rev-vdW-DF2 predicts that HgSe [C2] has a conventional cell volume of 317.5 Å³ and a number of formula units Z of 6.
DFT (r2SCAN) gives LuSc3Ti2Co6 [Cm] (remark: doubtful) a conventional cell volume (24 atoms) of 361.2 Å³ and a volume per atom of 15.05 Å³.
DFT (PBEsol) predicts that Cd5S2Se2Te [I4mm] has a conventional cell volume of 450.3 Å³ and a number of formula units Z of 2.
DFT (r2SCAN) predicts that LaCoAl2 [Cmcm] has a conventional cell volume of 304.0 Å³ and a number of formula units Z of 4.